First-principles data

Hg2NBr [P63/mmc]; r2SCAN+rVV10; four-phonon contribution to the total scattering rate of heat-carrying phonons at 300 K (BTE, r2SCAN) 26 %; r2SCAN-BTE phonon thermal conductivity at 300 K, maximised over all directions 2.91 W/m·K